* barium magnesium titanium oxide BaMg2Ti2O7 (space group Cmm2): DFT (r2SCAN) conventional cell volume (48 atoms) 558.0 Å³
* Sr4Se3Te (space group Pmmm): MACE-MPA-0 (machine-learned potential) conventional cell volume 263.2 Å³, number of formula units Z 1, volume per atom 32.91 Å³